Calculated properties

LDA predicts that B2 CsCl has a volume of the conventional unit cell of 62.23 Å³, a number of atoms in the cell of 2 and a volume per atom of 31.11 Å³.
r2SCAN+U predicts that orthorhombic CsKCoO₃ (No. 39) has a unit cell volume (24 atoms) of 481.9 Å³.
r²SCAN predicts that hexagonal Ca₂Ir₃Al (No. 194) has a conventional cell volume (12 atoms) of 212.6 Å³.
r²SCAN predicts that orthorhombic Sn₇GeO₁₆ (No. 71) has a cell volume V of 563.0 Å³, a number of formula units Z of 2 and a volume per atom of 11.73 Å³.
HSE predicts that trigonal LuTiTaO₆ (No. 143) has a cell volume (9 atoms) of 109.1 Å³.
r2SCAN+U gives monoclinic Ca₃YbVO₅ (No. 8) a cell volume V of 259.2 Å³ and a number of formula units Z of 2.
r2SCAN+rVV10 predicts that trirutile CoTa₂O₆ has a unit cell volume of 203.8 Å³ and a number of formula units Z of 2.
r2SCAN+U gives monoclinic Fe₂MoO₆ (No. 5) a unit cell volume (Z = 6) of 853.2 Å³.
r²SCAN gives RhIrO4 (Pmn21) a unit cell volume of 126.0 Å³ and a number of formula units Z of 2.
r²SCAN predicts that cubic Lu₁₅Co₁₆Ni₁₇ (No. 216) has a volume of the unit cell (192 atoms) of 2761 Å³.
PBEsol+D3 gives Ga4P3Bi (P-43m) a conventional cell volume of 180.8 Å³ and a number of atoms in the cell of 8.
r²SCAN predicts that tetragonal CuGeAs₂ (No. 122) has a unit-cell volume of 340.5 Å³ and a number of atoms in the cell of 16.
PET-OMAD-S (machine-learned potential) gives orthorhombic TiGe₃O₈ (No. 71) a unit-cell volume of 231.9 Å³, a number of atoms in the cell of 24 and a volume per atom of 9.664 Å³.
r²SCAN predicts that ZrCoZnIn (F-43m) has a unit cell volume of 258.1 Å³ and a number of formula units Z of 4.
r²SCAN predicts that monoclinic Mg₂MnRuN₄ (No. 8) has a volume of the conventional unit cell (Z = 6) of 450.7 Å³ and a volume per atom of 9.390 Å³.
r²SCAN predicts that Rh2Ir (Immm) has a cell volume (6 atoms) of 83.55 Å³.